DFT results

With DFT-r2SCAN, we obtain for cubic MoV2 (space group Fd-3m) a unit cell volume of 339.7 Å³, a number of formula units Z of 8 and a volume per atom of 14.15 Å³. Calculations on trigonal BaCa2Te3 (space group P-3m1) with DFT-r2SCAN yield a unit cell volume (Z = 1) of 216.5 Å³. Calculations on monoclinic TiPtSe4 (space group P2/m) with PBE+D3(BJ) yield a unit cell volume (6 atoms) of 124.3 Å³ and a volume per atom of 20.71 Å³. With DFT-r2SCAN, we obtain for hexagonal Zr6PtAl2 (space group P-62m) a unit cell volume of 189.0 Å³, a number of atoms in the cell of 9 and a volume per atom of 21.00 Å³. Calculations on Nb2O5 (space group P2/m) with DFT-PBE yield a unit cell volume (7 atoms) of 99.41 Å³ and a volume per atom of 14.20 Å³. With EAM (force field), we obtain for h-TiAl2 a unit cell volume of 205.5 Å³ and a number of formula units Z of 4. Calculations on ruarsite (RuAsS) (space group P21/c) with DFT-r2SCAN yield a unit cell volume (Z = 4) of 194.9 Å³. With r2SCAN+U, we obtain for monoclinic NiHf(BO3)2 (space group P2/c) a unit cell volume of 194.8 Å³, a number of formula units Z of 2 and a volume per atom of 9.740 Å³.